Simulation summary

- VTi6O12 (No. 148): r2SCAN calculated density 4.64 g/cm^3, energy above the convex hull of competing phases 41 meV per atom, atomisation energy per atom 6.67 eV per atom, Fermi-level density of states 0.38 per eV per atom
- P63/mmc YCuO2(11-20) on P4/nmm BaHfN2(001): r2SCAN+rVV10 with HSE06 band edges VBO (film relative to the substrate) -0.742 eV, CBO (film relative to the substrate) 1.04 eV
- In2Pd8La (No. 2): r2SCAN+SOC (remark: doubtful: it includes the strain energy of another functional's geometry) formation enthalpy -0.56 eV per atom
- Sr2BN2H (Pnma): r2SCAN r2SCAN Eg w/o SOC 3.37 eV
- Mn2Sr3O8 (No. 166), (01-15) slab, top layer O, then 2 O: r2SCAN+U outward relaxation of surface O atoms relative to the slab center 0.07 Å
- Ga8Ir3Sr3 (No. 71): r2SCAN average atomic basin volume of strontium from Bader analysis 17.8 Å^3, average atomic basin volume of iridium from Bader analysis 23.3 Å^3, average atomic basin volume of gallium from Bader analysis 19.2 Å^3
- LaPtO3 (Pbcm): r2SCAN theoretical E_gap 0.17 eV
- In2ZnSe2S2 (No. 1), substitutional nitrogen impurity at the sulfur site, 1a site at (0.35, 0.37, 0.25): r2SCAN+rVV10 with HSE06 band edges 0–0 transition energy for electron capture starting from charge state 0 1.14 eV, relaxation energy E_rel (electron capture, initial charge 0) 0.47 eV, mean energy of the phonons coupled to electron capture by a center of charge 0 25 meV, lower bound on the HR factor for electron capture at charge 0 18.4, classical barrier height Eb for radiationless electron capture at defect charge 0 0.24 eV, emission peak energy for radiative electron capture in charge state 0 0.67 eV